Simulation summary

Calculations on CCo₆Hf₂ (Fm3̄m, cubic) with PBEsol+DMFT yield an electronic heat capacity coefficient of 38.664 mJ/(mol K²).
Calculations on NiZn₂ (P3̄m1, trigonal) with PBEsol+DMFT yield an electronic heat capacity coefficient of 4.800 mJ/(mol K²).
With PBEsol+DMFT, we obtain for GdNi₂P₂ (I4/mmm, tetragonal) an electronic heat capacity coefficient of 4.375 mJ/(mol K²).
Calculations on Ga₃VZn₃ (R3̄m, rhombohedral) with PBEsol+DMFT yield an electronic heat capacity coefficient of 4.977 mJ/(mol K²).
With PBEsol+DMFT, we obtain for NbS₈WZr₂ (P3m1, trigonal) (at p = 1 GPa) an electronic heat capacity coefficient of 7.91 mJ/(mol K²).
With PBEsol+DMFT, we obtain for Se₈VW₃ (Pmm2, orthorhombic) an electronic heat capacity coefficient of 9.04 mJ/(mol K²).
Calculations on C₆HfSi₂V₃ (P3m1, trigonal) with PBEsol+DMFT yield an electronic heat capacity coefficient of 21.61 mJ/(mol K²).
Calculations on Co₂Cu₃IrRh₂ (Fmmm, orthorhombic) with PBEsol+DMFT yield an electronic heat capacity coefficient of 83.36 mJ/(mol K²).
Calculations on GaNV₃ (Cmcm, orthorhombic) with PBEsol+DMFT yield an electronic heat capacity coefficient of 14.010 mJ/(mol K²).
With PBEsol+DMFT, we obtain for NTiZr₂(010) surface (Immm, orthorhombic) (slab thickness = 6.1 Å) an electronic heat capacity coefficient of 7.876 mJ/(mol K²).
Calculations on Ta2NbWGe2Si6 (I4mm) with PBEsol+DMFT yield an electronic heat capacity coefficient of 7.28 mJ/(mol K²).
Calculations on GaNRuSr₂ (P4/mmm, tetragonal) with PBEsol+DMFT yield an electronic heat capacity coefficient of 5.250 mJ/(mol K²).
Calculations on Co₄Hf₅Zn(110) surface (P4/mmm, tetragonal) (slab thickness = 4.4 Å) with PBEsol+DMFT yield an electronic heat capacity coefficient of 16.55 mJ/(mol K²).
Calculations on Heusler AlCo₂Ti (Fm3̄m, cubic) (ε_[001] = +3%, uniaxial) with PBEsol+DMFT yield an electronic heat capacity coefficient of 13.336 mJ/(mol K²).
Calculations on GaPdRuZr (I4̄m2, tetragonal) with PBEsol+DMFT yield an electronic heat capacity coefficient of 2.904 mJ/(mol K²).
With PBEsol+DMFT, we obtain for the (100) surface of NdCoSb2 (P4/nmm) (4.3 Å film) an electronic heat capacity coefficient of 4.812 mJ/(mol K²).
Calculations on B₂Mn₄TaTi (Amm2, orthorhombic) (ε_[100] = +1.6%, uniaxial) with PBEsol+DMFT yield an electronic heat capacity coefficient of 33.608 mJ/(mol K²).
With PBEsol+DMFT, we obtain for Cr₆Fe₇ (R3̄m, rhombohedral) an electronic heat capacity coefficient of 76.99 mJ/(mol K²).
With PBEsol+DMFT, we obtain for Ir₃Mo₄Pt (Fmm2, orthorhombic) an electronic heat capacity coefficient of 12.312 mJ/(mol K²).
Calculations on NbZrInC (P-3m1) with PBEsol+DMFT yield an electronic heat capacity coefficient of 2.620 mJ/(mol K²).
Calculations on SnVGe2 (Pmc21) (on the lattice of SnSiGe2) with PBEsol+DMFT yield an electronic heat capacity coefficient of 17.932 mJ/(mol K²).
With PBEsol+DMFT, we obtain for Ga₅NiSc₆(010) surface (Cmmm, orthorhombic) (slab thickness = 6.9 Å) an electronic heat capacity coefficient of 28.54 mJ/(mol K²).
Calculations on CaGa₆Ni₃Pd (Amm2, orthorhombic) with PBEsol+DMFT yield an electronic heat capacity coefficient of 12.06 mJ/(mol K²).
Experimentally, unstrained CoSi (P213) has a Sommerfeld coefficient of 1.3 mJ/(mol K²). Calculations on B20 cobalt monosilicide (CoSi) (ε_[110] = -2.4%, uniaxial) with PBEsol+DMFT yield an electronic heat capacity coefficient of 0.946 mJ/(mol K²).
Calculations on MoPt2-type Pt₂V (Immm, orthorhombic) with PBEsol+DMFT yield an electronic heat capacity coefficient of 6.186 mJ/(mol K²).
With PBEsol+DMFT, we obtain for WV2MoSe8 (Cm) an electronic heat capacity coefficient of 18.19 mJ/(mol K²).
With PBEsol+DMFT, we obtain for Al₃TiZr₂(101̄0) surface (P6₃/mmc, hexagonal) (slab thickness = 4.7 Å) an electronic heat capacity coefficient of 26.766 mJ/(mol K²).
Calculations on AlGaNi (F4̄3m, cubic) with PBEsol+DMFT yield an electronic heat capacity coefficient of 2.997 mJ/(mol K²).
With PBEsol+DMFT, we obtain for Co₂Ga₂Lu (I4/mmm, tetragonal) an electronic heat capacity coefficient of 7.125 mJ/(mol K²).
With PBEsol+DMFT, we obtain for a (100) film of Zr3Ta2C5 (about 14 Å thick ({211} on the underlying cubic axes), with Mo for the outermost Ta) an electronic heat capacity coefficient of 9.20 mJ/(mol K²).
With PBEsol+DMFT, we obtain for Co2BiO6 (P-31m) an electronic heat capacity coefficient of 45.486 mJ/(mol K²).
With PBEsol+DMFT, we obtain for IrMn₅ (C2/m, monoclinic) (remark: not the ground state) an electronic heat capacity coefficient of 42.168 mJ/(mol K²).